At the DFT (r2SCAN) level, TlHg2Li [Fm-3m] shows a formation energy from the elements of -0.15 eV atom⁻¹. When NaBO2 (R-3c) is measured, the formation enthalpy is -975.7 kJ/mol (298 K). At the DFT (r2SCAN) level, sodium metaborate [I-42d] shows a formation energy from the elements of -2.36 eV atom⁻¹. At the DFT-PBEsol level, Ba4ThTi3O12 [R3m] (window: 120 400) shows an absolute Raman efficiency of the dominant line in the 120–400 cm⁻¹ window of 101.4 10⁻⁹ per cm and steradian, a total Raman efficiency S_tot in the 120–400 cm⁻¹ window without LO lines of 593.9 10⁻⁹ per cm and steradian, an area of the most intense Raman band in the 120–400 cm⁻¹ range as a percentage of the full-spectrum area of 5 % and a highest zone-centre vibrational wavenumber excluding the longitudinal-optical (LO) shift of 769 cm^-1. According to DFT-PBEsol, RuScSb [F-43m] has a net magnetic moment μ of 0.00 μB per atom.